crystal, space group, system, theory, remark, result
monoclinic hafnium oxide, P2_1/c, (Cu_i + Zr_Hf) complex, hybrid DFT (HSE06), shallow levels aren't counted, highest stable charge state 3 e; minimum stable charge -1 e
SrIBr2, C2/m, -, r2SCAN+rVV10, -, volume per atom 41 Å³ per atom
Cr4N, Pm-3m, -, DFT-PBEsol, -, average DOS within approximately ±0.2 eV of the Fermi level 1.261 states/eV per atom; modulus of rigidity (Hill average) 117.9 GPa; Hill Young's modulus E_H 312.4 GPa; single-crystal elastic constant C11 580.8 GPa; single-crystal elastic constant C12 155.7 GPa; single-crystal elastic constant C44 77.73 GPa
FrRbAg2Te2, C2/m, -, DFT-PBEsol, -, volume per atom 35 Å³ per atom
Na5Ce3Te8, R-3m, -, r2SCAN+rVV10, -, Fermi-level DOS including spin-orbit effects 0.70 per eV per atom
Yb2Co17, P63/mmc, -, DFT (r2SCAN), -, Fermi-level DOS including spin-orbit effects 1.16 per eV per atom
Tl2GeF4, Fmm2, -, DFT (r2SCAN), -, formation energy relative to the convex hull 96 meV atom⁻¹; cohesive energy (E_coh) 3.68 eV atom⁻¹; theoretical density 5.83 g cm⁻³; formation energy E_f calculated with spin–orbit coupling (SOC) -1.969 eV atom⁻¹
amorphous Al2O3, -, "Rh_Al, mean value for the sites sampled", DFT (r2SCAN), the same calculation in HSE06 failed its lab check; a learned potential made the glass, (0/+) defect level above the top of the valence band 0.71 eV; acceptor ionization energy (-/0) 2.38 eV; (2-/-) defect level above the top of the valence band 3.80 eV
Li3H3I2ClBr3, Cm, -, DFT (r2SCAN), -, maximum phonon frequency at Γ (simulation cell) 2750 cm-1; mixing energy relative to LiHClBr and LiHIBr in the Cm structure 3.114 meV atom⁻¹
CaLa4Si3O13, P6_3, -, DFT (r2SCAN), -, rms displacement of O along c at 298 K 0.096 Å; root-mean-square displacement of oxygen perpendicular to the c axis at 298 K 0.097 Å
Ge4SeTeS2, Pm, -, rVV10, -, volume per atom 25 Å³ per atom
PbB2SnO6, R-3, uniaxial [0001] strain of +1%, DFT (r2SCAN), -, E(ε) − E(0) 0.284 meV atom⁻¹; uniaxial normal stress (compression negative) 0.758 GPa